compound; symmetry; case; functional; electronic heat capacity coefficient γ [mJ/(mol K²)]
Cd3Ir2Fe; P4/mmm, tetragonal; lattice parameters set to FeIr2Al3 values; PBEsol+DMFT; 66.18